{"compound": "Sr2NaLaIr", "space_group": "P4/mmm", "method": "HSE", "cell volume per atom [A^3/atom]": 40.6}
{"compound": "CdP4O11", "space_group": "P-1", "method": "r²SCAN", "m* of holes at 13° from the normal to (001) [m0]": 2.1, "hole mass 9° off [1−10] [m0]": 4.7}
{"compound": "TbP", "space_group": "Fm-3m", "method": "r²SCAN", "dNN(Tb–P) [Å]": 2.85}
{"compound": "Cr2ThSi2", "space_group": "I4/mmm", "method": "r²SCAN", "bulk modulus K [GPa]": 116}